formula; space group; case; functional; remark; result
Bi2GeO5; Cmc2_1; germanium self-interstitial (Ge_i); r2SCAN with HSE06 band edges; further charges may be stable; "unpaired electrons (charge +4) 0.00; unpaired electrons (charge +3) 1; unpaired electrons (charge 0) 0.00"
Zn6SSe4Te; P3m1; -; PBEsol+U; -; mean electron mass 0.11 electron masses
Ta2NbFe8Ga; P3m1; -; DFT (r2SCAN); -; "states at the Fermi level per eV per atom of its element (Ta 5d) 0.75; states at the Fermi level per eV per atom of its element (Nb 4d) 1.34; states at the Fermi level per eV per atom of its element (Fe 3d) 0.53; states at the Fermi level per eV per atom of its element (Ga 4s) 0.018; states at the Fermi level per eV per atom of its element (Ga 4p) 0.23"
LiBa2AlO4; P2_1/m; -; DFT (r2SCAN); -; "field gradient Vzz (Li) 0.49 ×10²¹ V/m²; field gradient's asymmetry (Li) 0.02; quadrupole coupling size (Li) 0.470 MHz; highest NQR line (Li) 0.235 MHz; field gradient Vzz (Al) -0.84 ×10²¹ V/m²; field gradient's asymmetry (Al) 0.39"
LaPd2SnSb; P4/nmm; -; DFT (r2SCAN); -; "field gradient Vzz (La) 3.56 ×10²¹ V/m²; field gradient's asymmetry (La) 0.00; quadrupole coupling size (La) 17.7 MHz; highest NQR line (La) 3.80 MHz; field gradient Vzz (Sn) -13.7 ×10²¹ V/m²; field gradient's asymmetry (Sn) 0.00"
C3H4Cl2N4O4; Cc; -; hybrid DFT (HSE06); -; calculated band gap 3.2 eV
Mg2Mn(PO4)2; P2_1/c; -; r2SCAN+U; -; net moment 0.0 μB per atom
Au2NiAl; P4mm; -; DFT (r2SCAN); -; "unscreened plasma energy of free electrons 6.50 eV; least unscreened plasma energy over polarisations 6.44 eV; plasmonic quality −ε1/ε2 at 633 nm 0.84; sunlight absorbed by an opaque piece 32 %; daylight through a 10 nm film 35 %; width of hyperbolic range 0.00 eV"
MoSI; F-43m; at 600 K; DFT (r2SCAN); -; "frequency below which heat is carried (50%) 49 cm-1; frequency below which heat is carried (90%) 85 cm-1"
Ba5SrO6; C2/m; -; DFT (r2SCAN); -; "shear modulus 39.5 GPa; Young's modulus 101 GPa; Poisson ratio 0.28; density 5.85 g/cm³; hydrostatic bulk modulus 77.5 GPa; universal anisotropy index 0.04"
Co7Ni5; Pmm2; +3% uniaxial deformation along [001], cell otherwise fixed; DFT (r2SCAN); -; "density of states within about 0.4 eV of the Fermi level 1.003 states/eV per atom; spin polarisation near the Fermi level -73.94 %; largest spin moment on one atom 1.928 μB"
SrLa4Pt4; I4/m; -; DFT (r2SCAN); -; volume 31 Å³ per atom
Ba2HoInSe5; Cmc21; -; r2SCAN+rVV10; -; "hole mass (along b) 0.50 m_e; hole mass (along c) 2.3 m_e; hole mass (along a) 2.4 m_e"
W5Mo3; P-4m2; -; DFT (PBEsol); -; "lowest optical phonon at the zone centre (negative if imaginary) 98.47 cm⁻¹; resistivity from phonons at 300 K (in the basal plane) 15.76 μΩ cm; resistivity from phonons at 300 K (along c) 16.14 μΩ cm; electron-phonon coupling constant λ 0.305; electrons' mean free path at 300 K 8.981 nm"
UTiBr6; C2/m; -; r2SCAN+U+rVV10; -; band centre from the valence band top (filled shells, Br 4p) -3.23 eV
Y3Pt4Ge2; C2/m; -; DFT (r2SCAN); -; "reflectance (450 nm) 43 %; reflectance (550 nm) 41 %; reflectance (633 nm) 53 %; reflectance (650 nm) 55 %"